Computed values

compound  symmetry  method  result
C6H20CuN4O6  P-1  r2SCAN+rVV10  cell volume V (Z = 1) 294.9 Å³
AgBS2  I-42d  DFT-r2SCAN  cell volume V (16 atoms) 258.2 Å³
Ba2Sr2SiGe  P-4m2  DFT-r2SCAN  cell volume V 241.9 Å³; number of formula units Z 1
Ba4Hf2C2O7  Pmma  DFT-r2SCAN  cell volume V (30 atoms) 533.4 Å³
Gd3AlS6  Cmc21  DFT-r2SCAN  cell volume V 937.6 Å³; number of atoms in the cell 40
Rh-Ni-Al compound RhNiAl2  Cmmm  optPBE-vdW  cell volume V (8 atoms) 104.3 Å³
K2GaAlSe4 (potassium gallium aluminum selenide)  C2/c  DFT-r2SCAN  cell volume V 1823 Å³; number of formula units Z 8
InBSbAs  R3m  DFT-r2SCAN  cell volume V (hexagonal axes, 12 atoms) 262.1 Å³
zincblende BP  -  PBE+rVV10L  cell volume V (Z = 4) 93.52 Å³
Ag2PbTe3 (silver lead telluride)  Cm  DFT-r2SCAN  cell volume V (12 atoms) 415.6 Å³
Zr2B2C  R-3m  DFT-PBE  cell volume V (hexagonal axes) 171.2 Å³; number of atoms in the cell 15
MgLi2TiSe4 (magnesium lithium titanium selenide)  I-4  DFT-HSE06  cell volume V 397.2 Å³; number of formula units Z 2; volume per atom 24.82 Å³
Na3As (sodium arsenide)  P6_3/mmc  r2SCAN+rVV10  cell volume V 195.1 Å³; number of atoms in the cell 8
Au-Ag-Cu-In compound Au3Ag4Cu2In3  P3m1  DFT-PBEsol  cell volume V 208.1 Å³; number of atoms in the cell 12; volume per atom 17.34 Å³
ScMnAu4  C2/m  DFT-PBE  cell volume V (12 atoms) 213.9 Å³
Mg2Zn3O5 (magnesium zinc oxide)  I-4m2  PET-OMat-S+D3(BJ) (machine-learned potential)  cell volume V 241.1 Å³; number of formula units Z 2
SrCa2SSe2  Immm  DFT-HSE06  cell volume V (Z = 2) 319.8 Å³
FeGaO4 (iron gallium oxide)  I4_1md  CHGNet 0.3.0 (machine-learned potential)  cell volume V 250.2 Å³; number of atoms in the cell 24
Ga2AlN3 (gallium aluminum nitride)  P6_3mc  DFT (LDA)  cell volume V (Z = 2) 129.4 Å³; volume per atom 10.78 Å³
KNaLiAsS4  I-4  r2SCANh  cell volume V 381.1 Å³; number of formula units Z 2; volume per atom 23.82 Å³
La-In-Pb compound LaInPb  I4_1md  DFT-r2SCAN  cell volume V (Z = 4) 383.4 Å³
In2SbBi  P2_1/m  SevenNet-l3i5 (machine-learned potential)  cell volume V (Z = 2) 244.2 Å³
Ag2ZnSnS3Se  Cm  DFT-HSE06  cell volume V 384.2 Å³; number of formula units Z 2; volume per atom 24.01 Å³
CaPdTe (calcium palladium telluride)  F-43m  rVV10  cell volume V 305.1 Å³; number of atoms in the cell 12
V2OF5  C2  DFT-PBEsol  cell volume V (16 atoms) 206.0 Å³; volume per atom 12.88 Å³
NaICl2  P6_3/mmc  DFT-HSE06  cell volume V 265.0 Å³; number of atoms in the cell 8
Ca4PBiBrCl  P2/m  r2SCAN+D3(BJ)-ATM  cell volume V (Z = 1) 230.5 Å³
Pd4Si3Ge  R3  PET-OMAD-S (machine-learned potential)  cell volume V (hexagonal axes) 342.8 Å³; number of formula units Z 3
Sn3Ge2Si  P3m1  MACE-MPA-0 (machine-learned potential)  cell volume V 344.0 Å³; number of formula units Z 2
Ta-Ti-Co compound Ta2TiCo9  P-3m1  SevenNet-l3i5 (machine-learned potential)  cell volume V 143.9 Å³; number of formula units Z 1; volume per atom 11.99 Å³
Ni3Al2Sb2 (nickel aluminum antimonide)  R-3m  DFT-PBEsol  cell volume V (hexagonal axes) 344.6 Å³; number of formula units Z 3
Zr-Ta-Rh compound Zr2Ta2Rh  I4/mmm  DFT-PBEsol  cell volume V (10 atoms) 182.0 Å³